Crystal  Symmetry  Theory  Result
Sn$_{2}$Ca$_{6}$ON  Fm$\bar{3}$m, #225  r2SCAN  average net Bader charge per Ca atom 1.37 e; average net Bader charge per Sn atom -2.29 e; average net Bader charge per O atom -1.57 e; average net Bader charge per N atom -2.04 e
FeSbAs  P21/c  r2SCAN  average net Bader charge per Fe atom 0.25 e; average net Bader charge per Sb atom 0.16 e; average net Bader charge per As atom -0.41 e
AuCdNaTe$_{2}$  Pccm, #49  r2SCAN+rVV10  average net Bader charge per Na atom 0.84 e; average net Bader charge per Cd atom 0.64 e; average net Bader charge per Au atom -0.42 e; average net Bader charge per Te atom -0.53 e
In$_{6}$Cu$_{6}$Y  Immm, #71  r2SCAN  average net Bader charge per Y atom 1.55 e; average net Bader charge per Cu atom -0.26 e; average net Bader charge per In atom 0.00 e
Cr$_{2}$La$_{3}$C$_{6}$  P6$_{3}$/m, #176  r2SCAN  average net Bader charge per La atom 1.61 e; average net Bader charge per Cr atom 0.91 e; average net Bader charge per C atom -1.11 e
Ni$_{4}$CaAs$_{2}$  P4$_{2}$/mnm, #136  r2SCAN  average net Bader charge per Ca atom 1.36 e; average net Bader charge per Ni atom -0.02 e; average net Bader charge per As atom -0.63 e
Bi$_{3}$Hf$_{4}$S  Pmmn, #59  r2SCAN+rVV10  average net Bader charge per Hf atom 1.07 e; average net Bader charge per Bi atom -0.95 e; average net Bader charge per S atom -1.44 e
Sm2Re3Si5  P4/mnc  r2SCAN  average net Bader charge per Sm atom 1.52 e; average net Bader charge per Re atom -0.78 e; average net Bader charge per Si atom -0.14 e